We ran r2SCAN+rVV10 on non-crystalline Ge24As30Te46 (at.%) (remark: a learned potential made the glass) and found that its density is 5.19 g/cm³.
We ran rVV10 on TiWS2Te2 (P-6m2, hexagonal) (under uniaxial strain of +2% in the [11-20] direction, other dimensions fixed) (remark: doubtful: the cells may be in different spin or electronic states, so their differences needn't come from the stated change) and found that its net moment is 0.03 μB/atom.